DFT results

DFT (r2SCAN) gives Ca2Ta2O7 (space group C2/m) (at 300 K) a cubic anharmonic force as a percentage of the harmonic force at classical thermal displacements of 15, a four-phonon scattering as a percentage of all scattering of heat-carrying phonons of 11 and a tunnelling contribution as a percentage of thermal conductivity of 6.